- monoclinic C$_{15}$H$_{18}$O$_{7}$ (space group P2$_{1}$, monoclinic): r2SCAN+rVV10 electron mass (along b) 9.1 m_e
- tetragonal Si$_{2}$H$_{6}$Se (space group P4$_{3}$2$_{1}$2, tetragonal): r2SCAN+rVV10 electron mass (in the ab plane) 1.1 m_e, electron mass (along c) 1.1 m_e
- LiCu2UCl8 (space group P-1): r2SCAN+U electron mass (at 19° from the normal to the ab plane) 4.4 m_e, electron mass (at 13° from [110]) 6.9 m_e, electron mass (at 17° from [1−10]) 14 m_e
- CsErHgS3 (space group Cmcm): r2SCAN+rVV10 electron mass (along c) 0.31 m_e, electron mass (along a) 0.35 m_e, electron mass (along b) 0.63 m_e
- K2Cu3RuF12 (space group #5): DFT (r2SCAN) electron mass (at 4° from a) 13 m_e, electron mass (along b) 22 m_e
- calcite-type ScBO$_{3}$: DFT (r2SCAN) electron mass (in the ab plane) 1.6 m_e, electron mass (along c) 1.6 m_e
- triclinic K$_{3}$Ag$_{2}$HP$_{4}$O$_{14}$ (space group P$\bar{1}$, triclinic): DFT (r2SCAN) electron mass (along a) 1.1 m_e
- monoclinic Rb$_{2}$LuSi$_{4}$O$_{10}$F (space group P2$_{1}$/m, monoclinic): DFT (r2SCAN) electron mass (at 14° from c) 0.51 m_e, electron mass (across that direction) 0.49 m_e
- tetragonal Li$_{2}$TlAsS$_{4}$ (space group I$\bar{4}$2m, tetragonal): DFT (r2SCAN) electron mass (in the ab plane) 1.0 m_e, electron mass (along c) 1.1 m_e
- Y9InSi3S21 (space group R3): DFT (r2SCAN) electron mass (in the ab plane) 1.1 m_e, electron mass (along c) 0.75 m_e
- KNaLiBr3 (space group P21/m): r2SCAN+rVV10 electron mass (along b) 0.38 m_e, electron mass (across that direction) 0.39 m_e
- Ag2O (space group Cmcm): DFT (r2SCAN) electron mass (along a) 0.59 m_e, electron mass (along c) 1.1 m_e, electron mass (along b) 2.6 m_e; vs measured: Ag2O (Pn-3m): electron mass = 0.7 m_e
- C13H14O3 (space group P-1): r2SCAN+rVV10 electron mass (at 8° from [1−10]) 2.0 m_e, electron mass (at 12° from the normal to the ab plane) 5.3 m_e, electron mass (at 12° from [110]) 13 m_e
- monoclinic Fe$_{2}$O(CO$_{3}$)$_{2}$ (space group C2/c, monoclinic): r2SCAN+U+rVV10 electron mass (along a) 9.5 m_e, electron mass (along b) 25 m_e
- ZrO2 (space group Pnma): DFT (r2SCAN) electron mass (along b) 0.91 m_e, electron mass (along c) 0.94 m_e, electron mass (along a) 12 m_e
- K2B12F12 (space group C2/c): DFT (r2SCAN) electron mass (at 17° from the normal to the ab plane) 0.74 m_e, electron mass (at 17° from a) 0.76 m_e, electron mass (along b) 0.77 m_e
- triclinic CuGa$_{2}$GeO$_{6}$ (space group P1, triclinic): DFT (r2SCAN) electron mass (at 9° from [110]) 2.1 m_e, electron mass (at 17° from [10−1]) 4.3 m_e, electron mass (at 23° from the normal to the ac plane) 30 m_e
- triclinic C$_{11}$H$_{13}$NO$_{4}$ (space group P$\bar{1}$, triclinic): r2SCAN+rVV10 electron mass (at 2° from a) 2.6 m_e, electron mass (at 16° from b) 3.2 m_e, electron mass (normal to the ab plane) 50 m_e
- monoclinic KNa$_{3}$TcO$_{5}$ (space group C2/m, monoclinic): DFT (r2SCAN) electron mass (along a) 3.5 m_e, electron mass (along b) 8.0 m_e
- monoclinic KCdZnBr$_{5}$ (space group C2/c, monoclinic): r2SCAN+rVV10 electron mass (at 15° from c) 0.36 m_e, electron mass (along b) 0.38 m_e, electron mass (at 15° from the normal to the bc plane) 0.43 m_e
- tetragonal FeTiSbO$_{6}$ (space group P4$_{2}$nm, tetragonal): r2SCAN+U electron mass (in the ab plane) 12 m_e, electron mass (along c) 0.94 m_e
- monoclinic Ni$_{17}$O$_{4}$(AsO$_{6}$)$_{2}$(AsO$_{4}$)$_{4}$ (space group P2/m, monoclinic): r2SCAN+U electron mass (at 16° from [101]) 0.41 m_e, electron mass (along b) 0.42 m_e, electron mass (at 13° from [10−1]) 0.43 m_e
- orthorhombic HgCdSe$_{2}$ (space group Pmn2$_{1}$, orthorhombic): r2SCAN+rVV10 electron mass (along a) 0.027 m_e, electron mass (along b) 0.030 m_e, electron mass (along c) 0.030 m_e
- MnF3 (space group P321): r2SCAN+U electron mass (in the ab plane) 6.0 m_e, electron mass (along c) 1.3 m_e